Computed values

According to r2SCAN with HSE06 band edges, a Zr substitutional on Lu (ZrLu) in Lu₂Sn₂O₇ (Fd-3m, no. 227) (in the growth that favours it most) has a midgap formation energy of 0.08 eV.

At the r²SCAN level, Pb₆SiGeO₂ (P4/mmm, no. 123) shows an E_form of -0.12 eV/atom.

At the r²SCAN level, ponomarevite (K₄Cu₄OCl₁₀) shows an elastic modulus c11 of 29.2 GPa, an elastic modulus c12 of 13.5 GPa, an elastic modulus c13 of 12.2 GPa, an elastic modulus c22 of 28.2 GPa, an elastic modulus c23 of 10.6 GPa and an elastic modulus c33 of 24.9 GPa.

At the MACE-MPA-0 (machine-learned potential) level, CrRh (R-3m) (remark: not the ground state; without LO-TO splitting) shows a maximum zone-center phonon frequency (no LO-TO splitting) of 175 cm^-1.

According to r2SCAN+SOC, Ti4W5 (P-3m1) (+2% biaxial strain in the (10-10) plane) has a volume of 16.3 Å³ per atom.

According to r²SCAN, ε-Ag2V4O11 (C2/m) (at 300 K) has a median mean free path of heat carriers of 2.1 nm, a κ-weighted median phonon speed of 2.3 km s⁻¹ and a τ_median of heat-conducting phonons of 0.90 ps.

At the HSE level, CaIrF₆ (Fm-3m, no. 225) shows a maximum absolute site-projected moment within Ir spheres of 0.54 Bohr magnetons.

At the r²SCAN level, a S substitutional on O (SO) in melt-quenched amorphous Y₂O₃ (mean over sites) (remark: the same calculation in HSE06 failed its lab check; a learned potential made the glass) shows a (+/2+) level relative to the valence band maximum of 1.44 eV, a (0/+) level relative to the valence band maximum of 0.39 eV, a (−/0) level relative to the valence band maximum of 3.98 eV and a (0/2+) level relative to the valence band maximum of 0.92 eV.